Computed values

compound, space group, method, result
C, R-3, SCC-DFTB (tight binding), "conventional cell volume (hexagonal axes, 24 atoms) 135.2 Å³"
monoclinic Zr₁₅PdSi₁₆, C2, DFT-r2SCAN, cell volume V (64 atoms) 1121 Å³; volume per atom 17.52 Å³